DFT results

r2SCAN+U gives VP₂O₇ (P2₁/c) an other spins edge below the valence band top of 1.13 eV and an other spins edge above the conduction band bottom of 0.80 eV.
r2SCAN gives LaIr₃Pt₂ (P6/mmm) a volume of 18.1 Å³ per atom.
LDA predicts that ZrMoS2Te2 (P-6m2) has a volume of 22.3 Å³ per atom.
r2SCAN+rVV10 and r2SCAN gives santite (KB₅O₆(OH)₄·2H₂O) an elastic constant (C11) of 82.5 GPa, an elastic constant (C12) of 7.2 GPa, an elastic constant (C13) of 9.0 GPa, an elastic constant (C22) of 46.7 GPa, an elastic constant (C23) of 32.2 GPa and an elastic constant (C33) of 34.6 GPa.
r2SCAN with HSE06 band edges predicts that a nitrogen substitutional on oxygen (N(O)) in Ba₃Y₂O₆ (I4/mmm) (site 4e at 0 0 0.3) (remark: further charges may be stable) has an emission width at 300 K (electron capture at charge 0) of 0.57 eV.
r2SCAN gives CoAu₂O₅ (P1̄) (remark: the magnetic order is undecided) a largest atomic moment of 1.91 μB, a magnetisation of 0.31 T, a size of the spin polarisation at Fermi level of 95 % and a lead of parallel spins over the best other order of 3 meV per magnetic atom.
r2SCAN gives NbIr₂Co (P4/mmm) a density of states within about 0.4 eV of the Fermi level of 0.519 states/eV per atom.
PBEsol gives a neutral native mercury interstitial (Hgᵢ) in Hg₄S₃Se (P3m1) (48-atom cell, from the pure elements) a formation energy of 1.33 eV.